Simulation summary

BiInSb2Te6 (space group Imm2), +2.4% shear, axes [001] and [010]
functional: EV93
density of states within about 0.2 eV of the Fermi level: 0.458 states/eV per atom

NiIn4 (space group Pm-3m)
functional: r²SCAN
density of states within about 0.2 eV of the Fermi level: 0.513 states/eV per atom